1. zirconium niobium nitride Zr₅NbN₆ (space group P6̄m2): MS-PBEl volume of the conventional unit cell (12 atoms) 141.8 Å³